monoclinic HfO2 (P21/c), In-for-Hf substitution complexed with a La-for-Hf substitution (In(Hf)–La(Hf)) by DFT-HSE06 (remark: the host may rearrange around In_Hf–La_Hf(0)) -> binding energy (positive if they attract) (between neutral defects) 1.23 eV
Y8Ga3Te4S (R-3m) by r2SCAN+rVV10 -> wavelength (dip in reflectance) 530 nm, reflectance (dip in reflectance) 31 %
La3CoSb (Pm-3m) by r2SCAN+rVV10 -> volume 28.8 Å³/atom
rock-salt TmN, (110)-oriented surface, outermost layer half a plane of TmN, subsurface TmN, from the bulk band edges by DFT-HSE06 (remark: 4f levels left out) -> surface electron affinity 2.86 eV
NpAm4O10 (I4/mmm), Np-237 Mossbauer data by DFT-r2SCAN -> isomer shift against NpAl2 (Np) -19 mm/s
HfNi2Zn (Fm-3m) by DFT-r2SCAN -> unscreened plasma energy of free electrons 5.24 eV, lowest plasmon 14.77 eV, sunlight absorbed by an opaque piece 40 %, daylight through a 10 nm film 29 %, mean interband ε2 from 800 to 2500 nm 35
Cu2InAlSeS3 (P1), mobile electrons by r2SCAN+SOC -> Seebeck coefficient at 900 K (doping 1e+18 per cm³) -425 μV/K, Seebeck coefficient at 900 K (doping 1e+19 per cm³) -238 μV/K, Seebeck coefficient at 900 K (doping 1e+20 per cm³) -95 μV/K
HfAg3Zn12 (P4/mmm) by DFT-r2SCAN -> states at Fermi level with spin-orbit coupling 0.23 per eV per atom
Ni3Ir8 (C2/m) by DFT-r2SCAN -> formation energy 0.01 eV/atom
Y6SbAs2S3 (C2/m) by DFT-r2SCAN -> volume 23.8 Å³/atom
RbNdS2 (R-3m), T = 600 K by r2SCAN+rVV10 -> frequency below which heat is carried in 100 nm grains (50%) 58 cm-1, frequency below which heat is carried in 100 nm grains (90%) 115 cm-1
film of BP (110) on InAs (110), coincidence cell 2 by r2SCAN+rVV10 -> work of separation 1.07 J/m², shortest distance across 2.10 Å, interface dipole 0.846 eV
HfGa3/6H-SiC (0001) by DFT-r2SCAN -> interface energy 1.66 J/m²
NiRuTe4 (P21/c) by r2SCAN+rVV10 -> bulk modulus 85 GPa
Heusler Co2MnSb (Fm-3m) by DFT-r2SCAN -> electrons per atom (filled shells, Co 3d) 8.0, band centre from the Fermi level (filled shells, Co 3d) -2.25 eV, electrons per atom (filled shells, Mn 3d) 5.7, band centre from the Fermi level (filled shells, Mn 3d) -2.74 eV, electrons per atom (filled shells, Sb 5s) 1.5, band centre from the Fermi level (filled shells, Sb 5s) -11.31 eV
Li3Sb11S18 (P1) by r2SCAN+rVV10 -> mean Bader charge (Li) 0.90 e, mean Bader charge (Sb) 1.27 e, mean Bader charge (S) -0.92 e